Computed values

| Formula | Space group | System | Theory | Remark | Result | expt. |
|---|---|---|---|---|---|---|
| MoO3 | P31m | - | G0W0 with the Bethe-Salpeter equation (from r²SCAN) | estimated for the indirect exciton, with the direct one at 3.52 eV | calculated G0W0+BSE optical gap 3.14 eV | MoO3 (α, orthorhombic): band gap 3.0 eV (bulk, approximate value) |
| lanthanum rhodate (LaRhO3) | Pnma | H_i center | r²SCAN with HSE06 band edges | - | no-phonon line energy for hole trapping by the defect in charge state 0 1.76 eV; Franck–Condon shift for hole capture at charge 0 0.63 eV; PL band maximum ħω_max for radiative capture of a VBM hole in charge state 0 1.13 eV; emission FWHM at 300 K for hole capture in charge state 0 0.47 eV | - |
| Y2Pt4PbGa | P-3m1 | - | r²SCAN | - | cell volume per atom 20.0 A^3/atom | - |
| Rb7NaGe6Si2 | Pa-3 | - | r²SCAN | - | magnetization M 0.00 μ_B/atom | - |